Simulation summary

BiSeBr (bismuth selenide bromide) (space group P2_1/m, No. 11) by rVV10 → conventional cell volume 197.6 Å³, number of formula units Z 2
AgAu3GeSb3 (space group Pm-3m, No. 221) by r²SCAN → conventional cell volume (8 atoms) 179.6 Å³
Mg3PbSe4 (space group Pm-3m) by GGA-PBEsol → conventional cell volume (Z = 1) 182.8 Å³
MgZn2S3 (space group Cc, No. 9) by MACE-MPA-0 (machine-learned potential) → conventional cell volume (Z = 4) 507.8 Å³, volume per atom 21.16 Å³
MgLaAg2 (space group P6_3/mmc, No. 194) by r²SCAN → conventional cell volume 192.3 Å³, number of formula units Z 2
HfTiZrSe4Te2 (space group Cm, No. 8) by rev-vdW-DF2 → conventional cell volume (18 atoms) 473.5 Å³, volume per atom 26.31 Å³
V5Ge (space group P-3c1, No. 165) by r²SCAN → conventional cell volume (24 atoms) 318.7 Å³
LaZn2PN4 (space group I-42m, No. 121) by rev-vdW-DF2 → conventional cell volume 191.7 Å³, number of atoms in the cell 16
SrVO3 (space group R-3m, No. 166) by GGA-PBEsol → conventional cell volume (hexagonal axes) 166.1 Å³, number of atoms in the cell 15, volume per atom 11.07 Å³
SrIn4 (space group I4/mmm, No. 139) by r²SCAN → conventional cell volume (10 atoms) 292.2 Å³
CdZn2Se3 (space group P3m1, No. 156) by Stillinger-Weber (force field) → conventional cell volume (6 atoms) 145.8 Å³, volume per atom 24.30 Å³
In7P5Sb2 (space group R3m, No. 160) by GFN1-xTB (tight binding) → conventional cell volume (hexagonal axes, Z = 3) 1197 Å³
SrLaMgRuO6 (space group P2_1, No. 4) by r²SCAN → conventional cell volume 245.2 Å³, number of formula units Z 2, volume per atom 12.26 Å³
Ba3Ni2RuIr3As6 (space group F222, No. 22) by GGA-PBEsol → conventional cell volume (60 atoms) 1222 Å³
K2ZrH6 (space group P-62m) by WC → conventional cell volume 112.9 Å³, number of formula units Z 1, volume per atom 12.54 Å³
KLiCeBr5 (space group C2/c, No. 15) by r2SCAN+U → conventional cell volume (Z = 4) 1159 Å³